Computed values

| formula | space group | method | unit cell volume [Å³] | number of formula units Z |
|---|---|---|---|---|
| Br2Cl4Cs2Ti | No. 44 | PET-OMAD-S (machine-learned potential) | 553.7 | 2 |